DFT results

Q: What does SCAN give for cubic HfIr2Zn (space group Fm-3m)?
A: The electronic density of states near the Fermi level (within about 0.2 eV) is 0.082 states/eV per atom.

Q: What does r²SCAN give for tetragonal NPtScTi2 (space group I4/mcm)?
A: The electronic density of states near the Fermi level (within about 0.2 eV) is 0.365 states/eV per atom.

Q: What does r2SCAN+SOC give for the (11-20) surface of La5NS4 (space group R-3m) (6.0 Å film)?
A: The electronic density of states near the Fermi level (within about 0.2 eV) is 0.512 states/eV per atom.

Task: estimate the r2SCAN+D4 result for MgGa4 (space group I4/m).
Answer: electronic density of states near the Fermi level (within about 0.2 eV) 0.395 states/eV per atom

Q: What does LDA give for tetragonal GePbSn2 (space group I-42d) (uniaxially strained by +1.5% along [001])?
A: The electronic density of states near the Fermi level (within about 0.2 eV) is 0.135 states/eV per atom.

Q: What does AM05 give for tetragonal AuNi (space group P4/nmm)?
A: The electronic density of states near the Fermi level (within about 0.2 eV) is 1.138 states/eV per atom, the ⟨v_F⟩ is 2.186 10⁵ m/s, the spin polarisation near the Fermi level is -63.30 % and the maximum site-projected spin moment is 0.472 μ_B.

Q: What does r2SCAN+D3(BJ) give for cubic Cd2Ge (space group Fm-3m)?
A: The electronic density of states near the Fermi level (within about 0.2 eV) is 0.207 states/eV per atom and the ⟨v_F⟩ is 9.529 10⁵ m/s.

Q: What does PBEsol give for tetragonal Al3CuMo2 (space group P4/mmm) ((001) plane strained biaxially by +1%)?
A: The electronic density of states near the Fermi level (within about 0.2 eV) is 0.554 states/eV per atom, the strain energy is 2.247 meV/atom and the average in-plane stress (σ_xx + σ_yy)/2 (tensile > 0) is 2.362 GPa.

Q: What does PBEsol give for tetragonal Fe5Ga2Si (space group I4/mmm) ((001) plane strained biaxially by -1.5%)?
A: The electronic density of states near the Fermi level (within about 0.2 eV) is 0.710 states/eV per atom, the spin polarisation near the Fermi level is 48.82 %, the maximum site-projected spin moment is 2.101 μ_B, the spin-orbit-induced magnetic anisotropy energy (positive for an easy axis) is 0.024 meV/atom, the E_MCA/V (easy axis positive) is 0.351 MJ/m³ and the local orbital moment on the most magnetic species is 0.005 μ_B.

Task: estimate the HSE06+D3(BJ) result for trigonal Se3SnTe3Zr2 (space group P3m1).
Answer: electronic density of states near the Fermi level (within about 0.2 eV) 0.114 states/eV per atom

Task: estimate the LDA result for SiTe2 (space group I-42d) (at 6 GPa).
Answer: electronic density of states near the Fermi level (within about 0.2 eV) 0.048 states/eV per atom

Task: estimate the PBEsol result for monoclinic CoIr2Si4 (space group C2/m).
Answer: electronic density of states near the Fermi level (within about 0.2 eV) 0.339 states/eV per atom, spin polarisation near the Fermi level 3.57 % and maximum site-projected spin moment 0.339 μ_B

Q: What does TM give for monoclinic Fe5Pd3Pt2 (space group P2/m)?
A: The electronic density of states near the Fermi level (within about 0.2 eV) is 0.636 states/eV per atom, the spin polarisation near the Fermi level is -45.40 % and the maximum site-projected spin moment is 2.967 μ_B.

Q: What does PBEsol give for SrBaCu2As2 (space group P-3m1)?
A: The electronic density of states near the Fermi level (within about 0.2 eV) is 0.161 states/eV per atom, the Hill shear modulus is 40.47 GPa, the Hill Young's modulus E_H is 99.81 GPa, the second-order elastic constant C11 is 134.1 GPa, the second-order elastic constant C12 is 34.16 GPa and the second-order elastic constant C13 is 37.39 GPa.

Task: estimate the PBEsol result for tetragonal NiPt2Zn(100) surface (space group I4/mmm) (thickness t = 3.9 Å).
Answer: electronic density of states near the Fermi level (within about 0.2 eV) 1.111 states/eV per atom and maximum site-projected spin moment 0.000 μ_B

Q: What does revTPSS give for orthorhombic Co2HfZnZr (space group Imm2)?
A: The electronic density of states near the Fermi level (within about 0.2 eV) is 0.892 states/eV per atom.

Q: What does TM give for tetragonal ordered Cd0.5Mg0.5Se (space group P4/mmm) (lattice parameters set to CdMgS2 values)?
A: The electronic density of states near the Fermi level (within about 0.2 eV) is 0.081 states/eV per atom.

Task: estimate the LDA result for Nb4V2Mo3 (space group P-3m1).
Answer: electronic density of states near the Fermi level (within about 0.2 eV) 0.984 states/eV per atom

Q: What does HSE06 give for tetragonal CePtSi (space group I41md) (external pressure of 4.5 GPa)?
A: The electronic density of states near the Fermi level (within about 0.2 eV) is 0.763 states/eV per atom.

Task: estimate the r2SCAN+SOC result for tetragonal Cu2LiSc3 (space group P4/mmm) (lattice parameters set to Sc3Cu2Zn values).
Answer: electronic density of states near the Fermi level (within about 0.2 eV) 0.706 states/eV per atom

Task: estimate the HSE06 result for hexagonal CuMgSb (space group P63mc).
Answer: electronic density of states near the Fermi level (within about 0.2 eV) 0.065 states/eV per atom

Q: What does AM05 give for cubic Ti (titanium) (space group Fd-3m)?
A: The electronic density of states near the Fermi level (within about 0.2 eV) is 1.231 states/eV per atom, the spin polarisation near the Fermi level is -33.78 % and the maximum site-projected spin moment is 0.881 μ_B.

Task: estimate the r²SCAN result for monoclinic Fe5Ni (space group P2/m).
Answer: electronic density of states near the Fermi level (within about 0.2 eV) 0.616 states/eV per atom, spin polarisation near the Fermi level -57.61 % and maximum site-projected spin moment 2.900 μ_B

Task: estimate the HSEsol result for orthorhombic CoMo3 (space group Cmmm).
Answer: electronic density of states near the Fermi level (within about 0.2 eV) 0.467 states/eV per atom and ⟨v_F⟩ 6.340 10⁵ m/s

Task: estimate the LDA result for monoclinic ordered Al0.5In0.5P0.25As0.75 (space group C2/m) ((001) plane strained biaxially by +3.6%).
Answer: electronic density of states near the Fermi level (within about 0.2 eV) 0.418 states/eV per atom

Q: What does N12-SX give for hexagonal C8Lu (space group P6/mmm) (lattice parameters set to LaC8 values)?
A: The electronic density of states near the Fermi level (within about 0.2 eV) is 0.208 states/eV per atom.

Q: What does r2SCAN-L give for Nb8Mn (space group I4/mmm)?
A: The electronic density of states near the Fermi level (within about 0.2 eV) is 1.206 states/eV per atom.

Task: estimate the r²SCAN result for rhombohedral CuInSn (space group R-3m).
Answer: electronic density of states near the Fermi level (within about 0.2 eV) 0.354 states/eV per atom

Q: What does LDA give for tetragonal LaPd2Zn2 (space group I4/mmm)?
A: The electronic density of states near the Fermi level (within about 0.2 eV) is 0.481 states/eV per atom.

Task: estimate the HSE12s+SOC result for SrCaCu2Si2 (space group P4mm).
Answer: electronic density of states near the Fermi level (within about 0.2 eV) 0.400 states/eV per atom

Q: What does PBEsol give for tetragonal Co2P2Y (space group I4/mmm) ((100) plane strained biaxially by -2.4%)?
A: The electronic density of states near the Fermi level (within about 0.2 eV) is 0.483 states/eV per atom, the spin polarisation near the Fermi level is -2.53 %, the maximum site-projected spin moment is 0.568 μ_B, the strain energy is 18.16 meV/atom and the average in-plane stress (σ_xx + σ_yy)/2 (tensile > 0) is -9.525 GPa.

Task: estimate the PBEsol result for orthorhombic CPbZr3 (space group Cmcm).
Answer: electronic density of states near the Fermi level (within about 0.2 eV) 0.486 states/eV per atom